formula; functional; remark; result
GaP₁₋ₓSbₓ (x = 0.375)/GaAs interface, pseudomorphic on GaAs(001); HSE06+SOC; -; "conduction band offset of GaAs with respect to GaP₀.₆₂₅Sb₀.₃₇₅ -0.348 eV; valence band offset of GaP₀.₆₂₅Sb₀.₃₇₅ with respect to GaAs 0.270 eV; calculated E_g(GaP₀.₆₂₅Sb₀.₃₇₅) 1.383 eV; calculated E_g(GaAs) 1.304 eV"
In₀.₇₅Al₀.₂₅As₀.₄₃₇₅P₀.₅₆₂₅/InP interface, pseudomorphic on InP(001); HSE06+SOC; -; "conduction band offset of InP with respect to In₀.₇₅Al₀.₂₅As₀.₄₃₇₅P₀.₅₆₂₅ -0.128 eV; valence band offset of In₀.₇₅Al₀.₂₅As₀.₄₃₇₅P₀.₅₆₂₅ with respect to InP 0.097 eV; calculated E_g(In₀.₇₅Al₀.₂₅As₀.₄₃₇₅P₀.₅₆₂₅) 1.415 eV; calculated E_g(InP) 1.384 eV"
β-(InₓGa₁₋ₓ)₂O₃ (x = 0.25)/β-Ga₂O₃ interface, pseudomorphic on β-In₀.₂₅Ga₁.₇₅O₃(010); a dielectric-dependent hybrid+SOC; -; "conduction band offset of β-Ga₂O₃ with respect to β-In₀.₅Ga₁.₅O₃ 0.398 eV; calculated E_g(β-In₀.₅Ga₁.₅O₃) 4.45 eV; calculated E_g(β-Ga₂O₃) 4.86 eV"
Cd0.125Mg0.875S/Ge0.90625Sn0.09375 on GaAs(110); HSE06+SOC; this method failed a lab check: barrier for electrons; conduction band offset of Ge₀.₉₀₆₂₅Sn₀.₀₉₃₇₅ with respect to Cd₀.₁₂₅Mg₀.₈₇₅S -0.507 eV
SrTiO3/NaTaO3 on NaTaO3(001); a dielectric-dependent hybrid+SOC; this method failed a lab check: barrier for electrons; conduction band offset of NaTaO₃ with respect to SrTiO₃ 0.350 eV
In0.25Al0.75N/In0.0625Al0.0625Ga0.875N on GaN(0001); HSE06+SOC; -; "conduction band offset of In₀.₀₆₂₅Al₀.₀₆₂₅Ga₀.₈₇₅N with respect to In₀.₂₅Al₀.₇₅N -0.209 eV; calculated E_g(In₀.₂₅Al₀.₇₅N) 3.569 eV; calculated E_g(In₀.₀₆₂₅Al₀.₀₆₂₅Ga₀.₈₇₅N) 3.071 eV"
AgNbO₃/BaₓCa₁₋ₓSnO₃ (x = 0.5) interface, pseudomorphic on Ba₀.₅Ca₀.₅SnO₃(001); a dielectric-dependent hybrid+SOC; this method failed a lab check: barrier for electrons; conduction band offset of Ba₀.₅Ca₀.₅SnO₃ with respect to AgNbO₃ 0.535 eV
InₓAl₁₋ₓAs (x = 0.3125)/In₀.₅₆₂₅Al₀.₄₃₇₅As₀.₄₃₇₅P₀.₅₆₂₅ interface, pseudomorphic on InAs₀.₄₃₇₅P₀.₅₆₂₅(110); HSE06+SOC; -; "conduction band offset of In₀.₅₆₂₅Al₀.₄₃₇₅As₀.₄₃₇₅P₀.₅₆₂₅ with respect to In₀.₃₁₂₅Al₀.₆₈₇₅As -0.116 eV; valence band offset of In₀.₃₁₂₅Al₀.₆₈₇₅As with respect to In₀.₅₆₂₅Al₀.₄₃₇₅As₀.₄₃₇₅P₀.₅₆₂₅ 0.0825 eV; calculated E_g(In₀.₃₁₂₅Al₀.₆₈₇₅As) 1.33 eV; calculated E_g(In₀.₅₆₂₅Al₀.₄₃₇₅As₀.₄₃₇₅P₀.₅₆₂₅) 1.30 eV"
PbTiO3/KNbO3 on NdScO3(001); a dielectric-dependent hybrid+SOC; this method failed a lab check: barrier for electrons; conduction band offset of KNbO₃ with respect to PbTiO₃ -0.456 eV
In₀.₂₅Al₀.₃₁₂₅Ga₀.₄₃₇₅N/GaN interface, pseudomorphic on GaN(0001); HSE06+SOC; -; "conduction band offset of GaN with respect to In₀.₂₅Al₀.₃₁₂₅Ga₀.₄₃₇₅N 0.318 eV; calculated E_g(In₀.₂₅Al₀.₃₁₂₅Ga₀.₄₃₇₅N) 2.90 eV; calculated E_g(GaN) 3.22 eV"
In₀.₅₆₂₅Al₀.₁₂₅Ga₀.₃₁₂₅As/In₀.₅Al₀.₃₇₅Ga₀.₁₂₅As interface, pseudomorphic on InP(001); HSE06+SOC; -; "conduction band offset of In₀.₅Al₀.₃₇₅Ga₀.₁₂₅As with respect to In₀.₅₆₂₅Al₀.₁₂₅Ga₀.₃₁₂₅As 0.284 eV; valence band offset of In₀.₅₆₂₅Al₀.₁₂₅Ga₀.₃₁₂₅As with respect to In₀.₅Al₀.₃₇₅Ga₀.₁₂₅As 0.139 eV; calculated E_g(In₀.₅₆₂₅Al₀.₁₂₅Ga₀.₃₁₂₅As) 0.771 eV; calculated E_g(In₀.₅Al₀.₃₇₅Ga₀.₁₂₅As) 1.19 eV"
Zn₀.₀₆₂₅Mg₀.₉₃₇₅S₀.₆₈₇₅Se₀.₃₁₂₅/Zn₀.₁₂₅Cd₀.₄₃₇₅Mg₀.₄₃₇₅S interface, pseudomorphic on GaAs(001); HSE06+SOC; -; "conduction band offset of Zn₀.₁₂₅Cd₀.₄₃₇₅Mg₀.₄₃₇₅S with respect to Zn₀.₀₆₂₅Mg₀.₉₃₇₅S₀.₆₈₇₅Se₀.₃₁₂₅ -0.643 eV; valence band offset of Zn₀.₀₆₂₅Mg₀.₉₃₇₅S₀.₆₈₇₅Se₀.₃₁₂₅ with respect to Zn₀.₁₂₅Cd₀.₄₃₇₅Mg₀.₄₃₇₅S -0.107 eV; calculated E_g(Zn₀.₀₆₂₅Mg₀.₉₃₇₅S₀.₆₈₇₅Se₀.₃₁₂₅) 3.859 eV; calculated E_g(Zn₀.₁₂₅Cd₀.₄₃₇₅Mg₀.₄₃₇₅S) 3.110 eV"